Calculated properties

Q: What does PET-OMat-S (machine-learned potential) give for Cr4AgZnTe2Se6 (R3m)?
A: The unit-cell volume (hexagonal axes) is 958.2 Å³ and the number of atoms in the cell is 42.

Q: What does r²SCAN+rVV10 give for CdSnO3 (Pnma)?
A: The unit-cell volume is 240.2 Å³ and the number of atoms in the cell is 20.

Q: What does rev-vdW-DF2 give for Ca3P2As4Cl4 (P3m1)?
A: The unit-cell volume (13 atoms) is 308.5 Å³.

Task: estimate the PET-OMat-S (machine-learned potential) result for Co4Pt5 (I4/mmm).
Answer: unit-cell volume 247.1 Å³, number of formula units Z 2 and volume per atom 13.73 Å³

Q: What does r2SCAN give for silver hexafluoroantimonate(V) (AgSbF6) (R-3)?
A: The unit-cell volume (hexagonal axes, 24 atoms) is 379.4 Å³.

Q: What does rVV10 give for krypton (Kr) (P6_3/mmc) (remark: doubtful: two programs disagree under rVV10)?
A: The unit-cell volume (2 atoms) is 84.98 Å³.

Task: estimate the vdW-DF-C09 result for SrRuO3 (Cmcm).
Answer: unit-cell volume (20 atoms) 239.3 Å³

Q: What does PBEsol give for Cs2VMnF6 (Fm-3m)?
A: The unit-cell volume (40 atoms) is 621.2 Å³ and the volume per atom is 15.53 Å³.